Formula	Space group	Functional	Calculated Eg of the non-polar reference phase [eV]
LaTi(PO4)2	C2, no. 5	r2SCAN+U	2.22